First-principles data

Compound, Space group, Case, Theory, Remark, Result
hexagonal Cs₂RbAs, P6₃/mmc, -, r2SCAN+rVV10, -, vibrational Helmholtz free energy at 50 K 8 meV/atom; vibrational Helmholtz free energy at 100 K -6 meV/atom; vibrational Helmholtz free energy at 200 K -48 meV/atom; vibrational Helmholtz free energy at 298 K -103 meV/atom; vibrational Helmholtz free energy at 600 K -317 meV/atom; vibrational Helmholtz free energy at 1000 K -660 meV/atom
trigonal MgCrTeO₆, P3̄1c, -, r2SCAN, -, D(E_F) 0.26 per eV per atom
orthorhombic Sr₂BiVO₆, Cmc2₁, -, r2SCAN, without LO-TO splitting, highest-frequency Γ mode without LO–TO splitting 850 cm-1
cubic ReNi₇, Fm3̄m, -, r2SCAN, -, mean density of states in a window of roughly ±0.2 eV centred on E_F 1.258 states/eV per atom; spin polarization around the Fermi energy -24.23 %; highest spin magnetic moment among all atomic sites 0.903 μB
a-Al₀.₅₉Si₀.₂₄Li₀.₁₇O₁.₄₅, -, -, r2SCAN+rVV10, a learned potential made the glass; this method failed its lab check; its conductivities tend to be low, AF thermal conductivity at 100 K 0.515 W m-1 K-1; AF thermal conductivity at 150 K 0.779 W m-1 K-1; AF thermal conductivity at 200 K 0.973 W m-1 K-1; AF thermal conductivity at 250 K 1.11 W m-1 K-1; AF thermal conductivity at 400 K 1.35 W m-1 K-1; AF thermal conductivity at 500 K 1.43 W m-1 K-1
tantalum nitride (100) (Fm3̄m)/silver chloride (100) (Fm3̄m) junction, -, -, r2SCAN+rVV10, this method failed a lab check: work of separation, work of separation 1.41 J m⁻²
tetragonal Lu₂Ge₂O₇, -, -, r2SCAN shifted to the HSE06 gap, -, "energy at which direct absorption first reaches 1 per micrometre 5.70 eV; computed offset of the absorption onset above the band gap 0.05 eV; energy at which direct absorption first reaches 10 per micrometre 6.63 eV; direct optical absorption coefficient α at λ = 589 nm 0.00 per μm; ideal solar cell efficiency η (thickness L = 0.5 μm, direct absorption) 0.0 %"
U2(C2O4)F6·2H2O, C2/c, at 300 K, r2SCAN+U, -, cubic force at classical thermal amplitudes (% of harmonic) 16
I4/mmm VNi3(112) on P-1 Te3SeO8(001), -, -, r2SCAN+rVV10, -, minimum distance across the interface d_min 1.74 Å; potential step due to the interface dipole 0.29 eV
rhombohedral CoMnCr₂Se₆, R3, -, r2SCAN, -, ρλ along the worst axis 62.4 ×10⁻¹⁶ Ω m²; current spin polarisation P 97 %
InScCu2O2Te2, P4mm, -, HSE06, without LO-TO splitting, highest-frequency Γ mode without LO–TO splitting 502 cm-1
Y4GeTe4, C2/m, at 600 K, r2SCAN+rVV10, -, median mean free path Λ of thermal energy carriers 22 nm; median phonon group velocity (heat-carrying modes) 1.9 km/s; median τ_ph (heat carriers) 11 ps